Calculated properties

Task: estimate the r²SCAN+rVV10 result for LaSbS₂Br₂ (P2₁/c).
Answer: nearest neighbours (Sb–S) 2.41 Å, nearest neighbours (La–S) 2.93 Å and nearest neighbours (La–Br) 3.09 Å

Q: What does r²SCAN+rVV10 give for tetragonal ZnSnAs₂(110) with a tetragonal AlInAs₂(100) [zincblende (110)] overlayer?
A: The work of separation is 1.71 J/m², the shortest distance across is 2.43 Å and the interface dipole is 0.00 eV.

Task: estimate the r2SCAN result for Bi as a dilute alloying solute in hexagonal pentatitanium trisilicide (remark: it replaces Si; with a chemical potential of -2.13 eV for the replaced atom).
Answer: heat of solution from its element 0.13 eV

Task: estimate the r2SCAN result for UNpMnFe (F-43m).
Answer: colour CIELAB (L*) 84, colour CIELAB (a*) 0.00, colour CIELAB (b*) 4 and colour CIELAB (C*) 4

Q: What does r2SCAN give for Mn6SiGeC2 (I-42m) (+3% biaxial strain in the (001) plane)?
A: The net moment is 1.54 μB per atom.

Task: estimate the r²SCAN shifted to the HSE06 gap result for Ag2PS3 (P21/c).
Answer: refractive index at long wavelengths 2.48, electronic permittivity 6.13, refractive index at 589 nm 2.62, birefringence at long wavelengths 0.074, birefringence at 589 nm 0.090 and Abbe number 13

Q: What does r2SCAN give for arsenopyrite-type FeAsTe?
A: The Frohlich coupling (hole) is 0.30 and the Frohlich coupling (electron) is 0.41.

Task: estimate the r²SCAN+U result for Mg₆NiMnO₈ (P4/mmm) (at a temperature of 300 K).
Answer: cubic forces at classical thermal displacements percent of harmonic 14 and four phonon percent of heat carrying phonons scattering 5

Q: What does r2SCAN give for aluminum tetraoxycarbide (Cmc2₁) (at a temperature of 600 K)?
A: The lattice thermal conductivity (a) is 24 W/(m K), the lattice thermal conductivity (b) is 15 W/(m K) and the lattice thermal conductivity (c) is 19 W/(m K).

Q: What does r²SCAN and HSE06 give for CuZnPdF₆ (P-31c)?
A: The electronic permittivity is 2.68, the ionic permittivity is 3.35, the refractive index is 1.64, the birefringence is 0.018, the reflectance below the gap is 0.058 and the electronic polarisability is 9.39 Å³ per formula unit.

Q: What does r²SCAN+rVV10 with HSE06 band edges give for a hexagonal Tm(0001)/α-GaF₃(0001) Schottky contact (remark: this method failed a lab check: a barrier's change between two metals on one substrate; 4f levels left out)?
A: The hole barrier is 7.57 eV.

Q: What does r2SCAN give for Zr3NbC2N2 (R-3m)?
A: The highest phonon energy is 79 meV.

Q: What does r2SCAN give for Pd₃Bi₂ (Ibam)?
A: The states at Fermi level with spin-orbit coupling is 0.36 per eV per atom.

Task: estimate the r2SCAN result for Pd₈Sn₂Bi (C2/m).
Answer: states at Fermi level with spin-orbit coupling 0.41 per eV per atom

Q: What does r2SCAN give for the (110) Rb₄Mg₃H₁₀ surface (Cmce) (outermost layer H, subsurface Mg, from the bulk band edges)?
A: The surface electron affinity is 0.57 eV.

Q: What does r²SCAN+rVV10 give for RbNaTlBi (R3m)?
A: The energy above hull is 28 meV/atom, the cohesive energy is 2.08 eV/atom, the density is 5.74 g/cm³ and the formation energy with spin-orbit coupling is -0.372 eV/atom.